formula & space group & method & spectral position of the reflectivity minimum [nm] & reflectance at the dip [%] \\
\hline
thallium monosulfide & R-3m & r²SCAN+rVV10 & 610 & 32 \\
V4WMo3 & Pmmm & r²SCAN & 410 & 54 \\
TiIrPtGa & I-4m2 & r²SCAN & 700 & 49 \\
YIr3Si2 & Imma & r²SCAN & 670 & 44 \\